Computed values

Q: What does r2SCAN+rVV10 give for the CHKN₂ (011) surface in P2₁2₁2₁ (top layer H, then H and N)?
A: The Δz of surface H (positive away from the slab center) is 0.26 angstrom.